DFT results

Formula, Symmetry, System, Functional, Remark, Work function [eV]
Sc3CuO, P4/mbm, "(110) surface plane, terminated by Sc over Sc2O2", r2SCAN, -, 3.05
Y8CuAl3, P63mc, "(0001) surface plane, terminated by half a layer of Y over Y", r2SCAN, -, 2.67
Zr4AlC2, Cmcm, "(021) surface plane, terminated by Zr over C", r2SCAN, -, 3.00
WReSe4, Pmmn, "2D sheet, 1 layer", optB86b-vdW, -, 4.43
BaSr, -, "(001) thin film, about 10 Å thick", r2SCAN, -, 2.41
WMoGe4, -, "(110) thin film, about 9 Å thick, with V for the outermost Mo", HSE06, doubtful, 4.46
ZrMnIr, Imma, "(011) surface plane, terminated by 0.25 Zr (out of Zr) over Mn2Ir", r2SCAN, -, 3.77
WMo3, Immm, "(001) surface plane, terminated by 2 Mo over WMo", r2SCAN, -, 4.56
SrMg4Pd, Pmma, "(101) surface plane, terminated by half a layer of Mg over Sr", r2SCAN, -, 3.04
VPd5Cu4, P4/mmm, "(101) surface plane, 11.8 Å film", r2SCAN, -, 4.54
PrPd2As2, I4/mmm, (103) surface plane, r2SCAN, -, 4.01
Sc3MgRu2, P4/mmm, "(100) surface plane, terminated by half a layer of Sc over MgRu2", r2SCAN, -, 3.20
Nb2GaC, R-3m, "(11-20) surface plane, 7.8 Å film", HSE06, -, 3.49
WB, Fm-3m, (100) surface plane, r2SCAN, -, 4.76
RuCuO4, -, "(010) thin film, about 9 Å thick ({100} on the underlying tetragonal axes), with S for the outermost O", r2SCAN, -, 6.16
Heusler Ru2FeSi, -, "(111) surface plane, terminated by Si over Ru", r2SCAN, -, 5.21
GaTi4N3, P63/mmc, (10-12) surface plane, r2SCAN, -, 3.33
CaMnFeP2, I-4m2, "(103) surface plane, terminated by Mn over P", r2SCAN, -, 3.31
WNi3Zn2, P4/mmm, "(101) surface plane, 10.3 Å film", r2SCAN+SOC, -, 4.42
Sc3Ni2Si3, Cmcm, "(041) surface plane, no spin", r2SCAN, -, 3.49
TiMo2AlC2 MAX phase, -, "(0001) surface plane, terminated by Al over Mo", r2SCAN, -, 4.33
NiRh4Al3, P4/mmm, "(001) surface plane, terminated by 2 Rh over 2 Al", r2SCAN, -, 4.16
B2 ScRh, Pm-3m, "(111) surface plane, terminated by Sc over Rh", r2SCAN, -, 2.93
Ta2NbSi2, P4/mbm, "(100) surface plane, 6.7 Å film", PBEsol, -, 4.56